Simulation summary

Compound & Symmetry & Theory & Palladium 4d density of states at the Fermi energy per eV per palladium atom & Gold 5d density of states at the Fermi energy per eV per gold atom & Zinc 3d density of states at the Fermi energy per eV per zinc atom \\
\hline
PdAu$_6$Zn$_8$ & R$\bar{3}$ & DFT (r2SCAN) & 0.30 & 0.059 & 0.006 \\